DFT results

formula, space group, functional, result
Ba2Mg3In2, C2/m, DFT (r2SCAN), magnetic moment per atom 0.1 Bohr magnetons per atom
La3Ni4Si4, Immm, DFT (r2SCAN), a-axis plasma energy 3.7 eV; ω_p (E ∥ b) 3.4 eV; ω_p (E ∥ c) 2.8 eV
MoFe2 Laves phase, P6_3/mmc, DFT (r2SCAN), interband ε_2 at 0.5 eV 67; interband ε_2 at 0.75 eV 54; interband ε_2 at 1 eV 48; interband ε_2 at 1.25 eV 40; interband ε_2 at 1.5 eV 40; interband ε_2 at 2 eV 38
TiFe2B4, Immm, DFT (r2SCAN), shear modulus G 195 GPa; elastic modulus 449 GPa; Poisson's coefficient ν 0.15; ρ_calc 5.76 g/cc; B 212 GPa; universal anisotropy factor A_U 0.15
NaBe2F5, C2, r2SCAN shifted to the HSE06 gap, refractive index n (λ → ∞) 1.30; high-frequency dielectric constant ε_∞ 1.70; RI at 589 nm 1.31; double refraction at long wavelengths 0.007; double refraction for 589 nm light 0.007; Abbe number V_d 130
NbWMo2Si8, I4/mmm, DFT (LDA), N(E) within ~0.4 eV of E_F 0.236 states/eV per atom
In5Sn2Bi5, C2/m, r2SCAN+rVV10, bulk resistivity times mean free path along the axis where the product is largest 15.4 ×10⁻¹⁶ Ω m²
In2Ga5N7, R3m, DFT (r2SCAN), electron band mass 0.12 m_0
Cu2Au4O3, P42/nnm, DFT (r2SCAN), ΔE_f -0.1 eV per atom
half-Heusler NbFeSb(100) on top of rock-salt MgO(100), -, r2SCAN+rVV10 with HSE06 band edges, valence band offset E_v(NbFeSb) − E_v(MgO) 2.64 eV; conduction band offset E_c(NbFeSb) − E_c(MgO) -2.80 eV
LaRhPdAu, Pmmm, DFT (r2SCAN), "plasma energy 4.38 eV; root-mean-square Fermi velocity 6.20 ×10⁵ m/s; resistivity–mean free path product (ρλ) 17.7 ×10⁻¹⁶ Ω m²; ħω_p,min 4.19 eV; highest plasma frequency ω_p in any direction 4.63 eV; ρ_0λ along the best axis 16.2 ×10⁻¹⁶ Ω m²"
HfZr2N3, P-3m1, DFT (r2SCAN), Drude plasma energy 8.2 eV; rms Fermi velocity 0.98 ×10⁶ m/s; logarithmic moment ω_ln of the Eliashberg function 27 meV; ħω̄_2 37 meV; EPC constant λ × second moment of the phonon energy ⟨ω²⟩ 1200 meV²; phonon energy at which the cumulative electron-phonon coupling λ(ω) reaches half its total 23 meV